Ag4 Br1 Cl3 (Pm-3m, no. 221) by r2SCAN => unit cell volume 176.5 Å³, number of formula units Z 1, volume per atom 22.06 Å³
S2 Se2 Te2 Ti2 W1 (P3m1, no. 156) by r2SCAN+rVV10 => cell volume (18 atoms) 410.4 Å³
Ge1 Si1 (I-4m2, no. 119) by PBE => cell volume 69.59 Å³, number of formula units Z 2, volume per atom 17.40 Å³
KLiAlF5 (C2/c) by PBE => unit cell volume 432.3 Å³, number of formula units Z 4, volume per atom 13.51 Å³
SrCaZnS3 (Cmcm) by r2SCAN => unit cell volume 560.9 Å³, number of formula units Z 4
Ni1 O6 Rb1 S2 (R-3, no. 148) by r2SCAN+U => volume of the conventional unit cell (hexagonal axes) 449.4 Å³, number of formula units Z 3
Ni3 Sb2 Sn2 (C2/m, no. 12) by PET-OMat-S (machine-learned potential) => unit cell volume (14 atoms) 258.1 Å³
Ge1 Mg4 S5 (R-3m, no. 166) by r2SCAN => volume of the conventional unit cell (hexagonal axes, 30 atoms) 545.1 Å³
Cl1 Ge2 I4 In1 (Fmm2, no. 42) by r2SCAN+rVV10 => conventional cell volume 2204 Å³, number of formula units Z 8, volume per atom 34.44 Å³
Au1 Pd2 Zn3 (P4/mmm, no. 123) by LDA => conventional cell volume (6 atoms) 82.70 Å³
Cr1 Te2 Ti1 (P-3m1, no. 164) by r2SCAN => volume of the unit cell (Z = 1) 93.96 Å³
VCo3 (P63/mmc) by MACE-MPA-0 (machine-learned potential) => cell volume 263.1 Å³, number of formula units Z 6
Lu4PdAuCu2 (Pm) by r2SCAN => volume of the unit cell (8 atoms) 166.1 Å³
YRh3P (I4mm) by PET-OMAD-S (machine-learned potential) => conventional cell volume 159.7 Å³, number of formula units Z 2, volume per atom 15.97 Å³
MoB4 (P63/mmc) by PET-OMAD-S (machine-learned potential) => unit cell volume (Z = 2) 81.29 Å³
Al1 As3 In4 P2 (R3m, no. 160) by r2SCAN+D3(BJ) => conventional cell volume (hexagonal axes) 775.1 Å³, number of formula units Z 3, volume per atom 25.84 Å³